Computed values

[r2SCAN+rVV10] trigonal CdMgBaBr₆ [P3̄1c]: E_f = -1.71 eV atom⁻¹